compound	space group	case	functional	remark	result
Mg3Zr2	R-3m	+3% biaxial strain in the (0001) plane, other dimensions held	OFR2	-	D(E) averaged from about 0.2 eV below to about 0.2 eV above EF 0.653 states/eV per atom; E(ε) − E(0) 15.97 meV per atom; mean in-plane stress (negative in compression) 3.781 GPa
tetragonal CuIrRu	No. 129	(101) slab, 10.4 Å film	hybrid DFT (HSE06)	-	D(E) averaged from about 0.2 eV below to about 0.2 eV above EF 0.668 states/eV per atom
tetragonal SnIn7Ba2	No. 115	at 2 GPa	OFR2	doubtful	D(E) averaged from about 0.2 eV below to about 0.2 eV above EF 0.271 states/eV per atom
tetragonal BiUTe	No. 129	+3% biaxial strain in the (001) plane	DFT (r2SCAN)	-	D(E) averaged from about 0.2 eV below to about 0.2 eV above EF 0.924 states/eV per atom; degree of spin polarisation around EF 78.76 %; maximum spin magnetic moment on a single atom 2.720 Bohr magnetons; E(ε) − E(0) 23.32 meV per atom; mean in-plane stress (negative in compression) 3.726 GPa
hexagonal gallium(III) phosphide	No. 187	-	DFT-LDA	-	D(E) averaged from about 0.2 eV below to about 0.2 eV above EF 0.400 states/eV per atom; mean Fermi speed 10.73 10⁵ m/s; energy difference ΔE with respect to the zincblende phase 488.5 meV per atom
tetragonal Ni2CaGeSi	No. 129	-	DFT (PBEsol)	-	D(E) averaged from about 0.2 eV below to about 0.2 eV above EF 0.525 states/eV per atom; Hill shear modulus 46.83 GPa; Young's modulus E in the Hill approximation 123.8 GPa; elastic tensor component C11 184.4 GPa; elastic tensor component C13 94.86 GPa; elastic tensor component C33 173.3 GPa
tetragonal Zn5Ni4	No. 139	-	DFT (PBEsol)	-	D(E) averaged from about 0.2 eV below to about 0.2 eV above EF 0.478 states/eV per atom
SrInF6	Fm-3m	-	DFT (PBEsol)	-	D(E) averaged from about 0.2 eV below to about 0.2 eV above EF 2.143 states/eV per atom; Hill shear modulus 11.43 GPa; Young's modulus E in the Hill approximation 31.39 GPa; elastic tensor component C11 100.9 GPa; elastic tensor component C12 11.46 GPa; elastic tensor component C44 2.24 GPa